- orthorhombic Ti2PbO5 in Pmmn, at a temperature of 300 K: DFT (r2SCAN) median v_g of heat-carrying phonons along the κ_max direction 2.1 km/s, median relaxation time of heat-carrying phonons along the highest-κ direction 1.7 ps
- orthorhombic Al4Cu2Y in Pnma: DFT (r2SCAN) cell volume per atom 16.3 Å³/atom
- rhombohedral Li2RbAsBr6 in R-3: optB88-vdW lowest optical phonon frequency at Γ (imaginary shown as negative) 47.28 cm-1
- cubic BaZrO3(110)/cubic BAs(110) heterointerface: r2SCAN+rVV10 with HSE06 band edges band offset VBM(BaZrO3) − VBM(BAs) -4.19 eV, band offset CBM(BaZrO3) − CBM(BAs) -1.27 eV
- bromellite (BeO), O-site F (F_O): r2SCAN with HSE06 band edges (remark: further charges may be stable) (+1/-1) level relative to the valence band maximum 7.97 eV, (+1/-1) level's depth below the conduction band minimum 1.61 eV
- tetragonal Al2AsP in P-4m2, P-site vacancy (V_P), at the allowed chemical potentials that minimize its formation energy: r2SCAN with HSE06 band edges (remark: further charges may be stable) defect formation energy E^f for a mid-gap Fermi level 2.69 eV
- tetragonal ZnBa2F6 in I4/mmm: DFT (r2SCAN) hull distance 4 meV atom⁻¹, cohesive energy 4.87 eV per atom, calculated density 5.56 g/cm3
- WFe2 in P63/mmc: DFT (r2SCAN) magnetization 1.56 T, spin polarization of the density of states at the Fermi level -10 %
- In6IrO12 in R-3: DFT (r2SCAN) net magnetic moment μ 0.00 μB/atom
- bismoclite (BiOCl): r2SCAN+D4 enthalpy of formation -1.48 eV per atom; vs experimental value: formation enthalpy -366.9 kJ/mol (tetragonal, 298 K)
- V3Mo3C5 in Cm, (10-1) surface: DFT (r2SCAN) surface energy γ 1.75 J m⁻²
- orthorhombic Pd5Sc6 in Cmmm: DFT (r2SCAN) bandwidth of hyperbolic dispersion 0.00 eV, mean ε2 over 800–2500 nm (interband only, no Drude term) 34
- monoclinic SnNa2H2F8 in C2/m: DFT (r2SCAN) hull distance 0.0 meV atom⁻¹, cohesive energy 3.87 eV per atom, calculated density 3.48 g/cm3, energy of formation including the spin-orbit interaction -2.549 eV per atom
- MgZr2O5 in Cmcm: hybrid DFT (HSE06) computed band gap E_g 6.03 eV
- m-ZrO2, Cl–Sc defect pair (Cl_O–Sc_Zr): hybrid DFT (HSE06) (remark: the host may rearrange around Cl_O–Sc_Zr(+4)) metastable (+4/+3) level relative to the valence band maximum 0.46 eV, metastable (+4/+3) level's depth below the conduction band minimum 4.75 eV
- triclinic ZnBaSi3O8 in P-1: DFT (r2SCAN) elastic stiffness constant C45 0.7 GPa, elastic stiffness constant C46 5.0 GPa, elastic stiffness constant C56 -0.4 GPa
- GaTaO4 in C2/m, (110) surface, 10.8 Å film: CHGNet 0.3.0 (machine-learned potential) surface energy γ 0.48 J m⁻²
- monoclinic AlPdNiF6 in C2/c: r2SCAN+U bulk elastic modulus 60 GPa
- double perovskite Ba2MgWO6 in Fm-3m, Al on Mg's site: r2SCAN with HSE06 band edges (remark: further charges may be stable) zero-phonon line (ZPL) for hole capture at q = 0 3.78 eV, relaxation energy E_rel (hole capture, initial charge 0) 0.88 eV, mean phonon energy E_ph for capture of a hole by the 0 charge state 78 meV, lower bound to the Huang-Rhys S factor for hole capture at a centre in charge state 0 11.3, classical activation barrier to radiationless hole capture at a centre of charge 0 2.40 eV, PL band maximum ħω_max for radiative capture of a VBM hole in charge state 0 2.91 eV
- CaLa2S4 in I-42d: DFT (r2SCAN) calculated density 4.49 g/cm3, E_compound − E_competing phases 14 meV atom⁻¹, cohesive energy 5.59 eV per atom; vs experimental value: CaLa2S4 (I-43d): density 4.524 g/cm³
- cubic Ta8CN7 in Fm-3m: DFT (r2SCAN) bulk elastic modulus 344 GPa
- triclinic YO2 in P-1: DFT (r2SCAN) hole mass m_h at 18 degrees from [1−10] 2.0 mₑ, hole mass m_h at 11 degrees from [111] 3.4 mₑ, valence-band hole effective mass at an angle of 24° to a 5.4 mₑ
- orthorhombic CrFCl2 in Immm, Cl-site S (S_Cl), site fraction 1/16: MVS computed maximum gap around the Fermi energy 1.195 eV, computed ε(lowest unoccupied) − ε(highest occupied) 1.195 eV
- monoclinic CoU2F10·8H2O in P21/c: r2SCAN+U+rVV10 abs(m_spin) on Co (SOC) 2.65 μ_B, abs(m_spin) on U (SOC) 1.58 μ_B, total spin mag. moment incl. SO coupling 3.00 μB per formula unit